First-principles data

## Ru2HfSi in Cmcm, #63
DFT (r2SCAN) results
energy above hull (E_hull): 83 meV atom⁻¹
cohesive energy E_c: 6.67 eV/atom
density of states at the Fermi level: 0.57 per eV per atom
unenhanced Sommerfeld coefficient γ: 5.40 mJ/(mol K²)
mass density: 11.39 g/cm³
formation energy with SOC: -0.763 eV/atom